DFT results

orthorhombic Sc8CoSn2 (space group Immm, No. 71) by DFT-r2SCAN → cobalt electric field gradient (V_zz) 5.03 ×10²¹ V/m², asymmetry parameter of the electric field gradient at Co 0.43, absolute value of eQV_zz/h at the cobalt nucleus 51.1 MHz, max. NQR freq. (Co) 10.7 MHz, tin electric field gradient (V_zz) -4.83 ×10²¹ V/m², asymmetry parameter of the electric field gradient at Sn 0.03
monoclinic MgMo2O7 (space group P21, No. 4) by DFT-HSE06 → electronic contribution to the dielectric constant 2.89, n 1.70, birefringence δ 0.096, sub-bandgap reflectance 0.067, α_el 14.7 Å³ per formula unit
orthorhombic Sc2ZnSb (space group Amm2, No. 38) by DFT-r2SCAN → heat of formation -0.69 eV per atom
tetragonal TaAg5Zn4 (space group P4/mmm, No. 123) by PET-OMat-S (machine-learned potential) → heat of formation 0.03 eV per atom